Computed values

Ga3B3N5As [P3m1] by rev-vdW-DF2 → unit cell volume 121.8 Å³, number of atoms in the cell 12
Ni4Cu5 [I4/mmm] by HISS (remark: doubtful) → unit cell volume (18 atoms) 218.9 Å³
Mg2VI6 [P-31m] by PET-OMat-S+D3(BJ) (machine-learned potential) → cell volume V (Z = 1) 291.3 Å³
Cs4PdAu4 [I4/mmm] by DFT (PBE) → unit cell volume (Z = 2) 705.6 Å³
Sr2CoRhO6 [C2/m] by r²SCAN+U → cell volume V (Z = 2) 238.6 Å³
LaAlTeO6 [P312] by HSE06 hybrid DFT → conventional cell volume (Z = 1) 116.0 Å³
fluorite-type SrCl2 by PET-OMat-S+D3(BJ) (machine-learned potential) → conventional cell volume 337.4 Å³, number of formula units Z 4
NaOs2F11 [I4/mcm] by r2SCAN meta-GGA → unit cell volume 844.5 Å³, number of atoms in the cell 56